Calculated properties

- lanthanum silver tin silicide (La2Ag2SnSi) (space group P3m1): r2SCAN meta-GGA lightness in the CIE L*a*b* color space 76, CIELAB a* (+ red, − green) 3, colour coordinate b* 2, C*_ab 4
- SrPd6Pt6 intermetallic (space group Immm): r2SCAN meta-GGA lightness in the CIE L*a*b* color space 84, CIELAB a* (+ red, − green) 2, colour coordinate b* 3, C*_ab 4
- Ni4Zn intermetallic (space group I4/m): r2SCAN meta-GGA lightness in the CIE L*a*b* color space 85, CIELAB a* (+ red, − green) -1, colour coordinate b* 4, C*_ab 4
- YNi3Cu9 intermetallic (space group C2/m): r2SCAN meta-GGA lightness in the CIE L*a*b* color space 82, CIELAB a* (+ red, − green) 0.00, colour coordinate b* 2, C*_ab 2